Task: estimate the RPBE result for lonsdaleite silicon.
Answer: lowest optical phonon at the zone centre (negative if imaginary) 106.6 cm⁻¹

Task: estimate the PET-MAD-S 1.6 (machine-learned potential) result for Tl2Ga2S3Se (Pm, No. 6).
Answer: lowest optical phonon at the zone centre (negative if imaginary) 43.15 cm⁻¹

Q: What does PET-MAD-S 1.6 (machine-learned potential) give for Heusler LiPd2Ge (Fm-3m, No. 225) (uniaxially strained by -1% along [001])?
A: The lowest optical phonon at the zone centre (negative if imaginary) is 115.4 cm⁻¹.

Q: What does revPBE give for Pt2Si (I4/mmm) (-1.5% biaxial strain in the (001) plane)?
A: The lowest optical phonon at the zone centre (negative if imaginary) is 119.3 cm⁻¹.